Calculated properties

formula	space group	method	result
CeAuZn	Pnma, orthorhombic	r²SCAN	electrons per atom (filled shells, Ce 5d) 2.5; band centre from the Fermi level (filled shells, Ce 5d) -2.37 eV; electrons per atom (filled shells, Ce 4f) 1.2; band centre from the Fermi level (filled shells, Ce 4f) -0.31 eV; electrons per atom (filled shells, Au 5d) 9.6; band centre from the Fermi level (filled shells, Au 5d) -5.00 eV
Ra₂PbF₆	Immm, orthorhombic	r²SCAN	electrons per atom (filled shells, Pb 6s) 1.9; band centre from the valence band top (filled shells, Pb 6s) -4.34 eV; electrons per atom (filled shells, Pb 6p) 0.7; band centre from the valence band top (filled shells, Pb 6p) -2.78 eV; electrons per atom (filled shells, F 2p) 5.8; band centre from the valence band top (filled shells, F 2p) -1.98 eV
NiPtCuGa	Pmmm, orthorhombic	r²SCAN	electrons per atom (filled shells, Ni 3d) 8.9; band centre from the Fermi level (filled shells, Ni 3d) -1.48 eV; electrons per atom (filled shells, Pt 5d) 9.0; band centre from the Fermi level (filled shells, Pt 5d) -3.81 eV; electrons per atom (filled shells, Cu 3d) 9.7; band centre from the Fermi level (filled shells, Cu 3d) -2.98 eV
Zr₃Rh₄Si₄	Immm, orthorhombic	r²SCAN	electrons per atom (filled shells, Zr 4d) 3.1; band centre from the Fermi level (filled shells, Zr 4d) -2.62 eV; electrons per atom (filled shells, Rh 4d) 8.3; band centre from the Fermi level (filled shells, Rh 4d) -3.21 eV; electrons per atom (filled shells, Si 3p) 2.9; band centre from the Fermi level (filled shells, Si 3p) -3.78 eV
Tl₂LaBiSe₄	P2/m, monoclinic	r2SCAN+rVV10	electrons per atom (filled shells, Tl 6s) 1.9; band centre from the valence band top (filled shells, Tl 6s) -4.67 eV; electrons per atom (filled shells, Tl 6p) 1.0; electrons per atom (filled shells, La 5d) 1.8; electrons per atom (filled shells, La 4f) 0.2; band centre from the valence band top (filled shells, La 4f) -1.51 eV
NiVTe	P-3m1, trigonal	r2SCAN+rVV10	electrons per atom (filled shells, Te 5p) 4.4; band centre from the Fermi level (filled shells, Te 5p) -4.31 eV
FeNi₅	Cmmm, orthorhombic	r²SCAN	electrons per atom (filled shells, Fe 3d) 6.6; band centre from the Fermi level (filled shells, Fe 3d) -3.68 eV; electrons per atom (filled shells, Ni 3d) 8.8; band centre from the Fermi level (filled shells, Ni 3d) -2.40 eV
ErNi₂Ge₂	I4/mmm, tetragonal	r²SCAN	electrons per atom (filled shells, Er 5d) 2.2; band centre from the Fermi level (filled shells, Er 5d) -2.94 eV; electrons per atom (filled shells, Ni 3d) 8.9; band centre from the Fermi level (filled shells, Ni 3d) -2.13 eV; electrons per atom (filled shells, Ge 4s) 1.4; band centre from the Fermi level (filled shells, Ge 4s) -9.50 eV